Simulation summary

formula & symmetry & functional & maximum on-site magnetic moment [μB] & volume magnetization μ$_{0M}$ [T] & absolute DOS spin polarization at E$_{F}$ [%] \\
\hline
HfV$_{2}$Co & Cm & r²SCAN & 1.75 & 0.01 & 3 \\